Computed values

LuZr8 (P6/mmm) was studied in DFT (r2SCAN), where its volume of the conventional unit cell equals 211.9 Å³ and its number of formula units Z equals 1.